{"formula": "Ca₈MgCu₂", "sg": "C2/m", "xc": "r2SCAN meta-GGA", "average Bader volume per Ca atom [Å³]": 21.6, "average Bader volume per Mg atom [Å³]": 73.9, "average Bader volume per Cu atom [Å³]": 60.0}
{"formula": "Rb₄TlAc₃O₈", "sg": "R3̄m", "xc": "r2SCAN meta-GGA", "average Bader volume per Rb atom [Å³]": 25.5, "average Bader volume per Tl atom [Å³]": 19.2, "average Bader volume per Ac atom [Å³]": 22.4, "average Bader volume per O atom [Å³]": 17.1}